Calculated properties

WSe2(0001) on top of ScAl3N4(010) [wurtzite (11-20)] by r²SCAN+rVV10 with HSE06 band edges → valence offset (film less substrate) 0.999 eV, conduction offset (film less substrate) -2.63 eV
R-3c AlF3(01-12) on P-3m1 CaZn2As2(0001) by r²SCAN+rVV10 with HSE06 band edges → valence offset (film less substrate) -9.29 eV, conduction offset (film less substrate) 0.244 eV